Simulation summary

We ran r2SCAN+rVV10 on BaAu2SbSe4 (I222, no. 23) and found that its states at the Fermi level is 0.32 per eV per atom.
When BaAgZnIn2 (Imm2, no. 44) is calculated with r²SCAN, the states at the Fermi level is 0.62 per eV per atom.
We ran r²SCAN on Y8Al (I4/mmm, no. 139) and found that its states at the Fermi level is 1.06 per eV per atom.
When Sc4Mg3Cu (P4/mmm, no. 123) is calculated with r²SCAN, the states at the Fermi level is 0.77 per eV per atom.